triclinic C$_{15}$H$_{15}$ClF$_{3}$NO$_{3}$S (space group P$\bar{1}$) by r2SCAN+rVV10 → quadrupole coupling size (S) 27.9 MHz, highest NQR line (S) 14.7 MHz, field gradient Vzz (Cl) 35.6 ×10²¹ V/m², field gradient's asymmetry (Cl) 0.10, quadrupole coupling size (Cl) 70.2 MHz, highest NQR line (Cl) 35.2 MHz
tetragonal Al1 As1 O1 V1 (space group P4/nmm) by r2SCAN → quadrupole coupling size (Al) 10.3 MHz, highest NQR line (Al) 3.09 MHz, field gradient Vzz (As) -7.19 ×10²¹ V/m², field gradient's asymmetry (As) 0.00, quadrupole coupling size (As) 54.1 MHz, highest NQR line (As) 27.0 MHz
orthorhombic Ni1 Pd1 Zr2 (space group Amm2) by r2SCAN → quadrupole coupling size (Pd) 176 MHz, highest NQR line (Pd) 51.4 MHz
monoclinic As1 Ni1 Ti2 (space group P2$_{1}$/m) by r2SCAN → quadrupole coupling size (As) 10.4 MHz, highest NQR line (As) 5.30 MHz
SrV(PO4)2 (space group C2/m) by r2SCAN+U → quadrupole coupling size (V) 6.98 MHz, highest NQR line (V) 1.34 MHz, field gradient Vzz (P) -2.92 ×10²¹ V/m², field gradient's asymmetry (P) 0.73
trigonal Ba1 Mn1 P2 S8 (space group P$\bar{3}$) by r2SCAN → quadrupole coupling size (Mn) 5.76 MHz, highest NQR line (Mn) 1.73 MHz, field gradient Vzz (P) -1.93 ×10²¹ V/m², field gradient's asymmetry (P) 0.00
tetragonal O7 Pu1 Rb2 Ta2 (space group I4/mmm) by r2SCAN+U → quadrupole coupling size (Ta) 1559 MHz, highest NQR line (Ta) 333 MHz
orthorhombic Al3 Pd1 Sr1 (space group Cmcm) by r2SCAN → quadrupole coupling size (Pd) 54.9 MHz, highest NQR line (Pd) 16.2 MHz
cubic Eu3 Ge4 Ir4 (space group I$\bar{4}$3m) by r2SCAN → quadrupole coupling size (Ge) 57.1 MHz, highest NQR line (Ge) 9.52 MHz
orthorhombic Ca1 S4 Sc2 (space group Cmcm) by r2SCAN → quadrupole coupling size (Sc) 11.0 MHz, highest NQR line (Sc) 2.33 MHz
rhombohedral K1 Li6 O6 Rh1 (space group R$\bar{3}$m) by r2SCAN → quadrupole coupling size (O) 5.26 MHz, highest NQR line (O) 1.55 MHz
tetragonal Co1 Sc2 Zr1 (space group P4/mmm) by r2SCAN → quadrupole coupling size (Zr) 0.524 MHz, highest NQR line (Zr) 0.157 MHz, field gradient Vzz (Co) 0.20 ×10²¹ V/m², field gradient's asymmetry (Co) 0.00, quadrupole coupling size (Co) 2.03 MHz, highest NQR line (Co) 0.434 MHz
YScNiCu (space group Amm2) by r2SCAN → quadrupole coupling size (Cu) 25.1 MHz, highest NQR line (Cu) 14.4 MHz
monoclinic F1 Na1 O4 S1 Zn1 (space group C2/c) by r2SCAN → quadrupole coupling size (Zn) 18.5 MHz, highest NQR line (Zn) 5.38 MHz, field gradient Vzz (S) 0.41 ×10²¹ V/m², field gradient's asymmetry (S) 0.62, quadrupole coupling size (S) 0.690 MHz, highest NQR line (S) 0.367 MHz
orthorhombic H4 Mg1 N12 P6 (space group Cmce) by r2SCAN → quadrupole coupling size (H) 0.227 MHz, highest NQR line (H) 0.180 MHz
triclinic As2 F14 H2 Mg1 (space group P$\bar{1}$) by r2SCAN+rVV10 → quadrupole coupling size (As) 23.6 MHz, highest NQR line (As) 12.7 MHz, field gradient Vzz (H) 3.20 ×10²¹ V/m², field gradient's asymmetry (H) 0.02, quadrupole coupling size (H) 0.221 MHz, highest NQR line (H) 0.167 MHz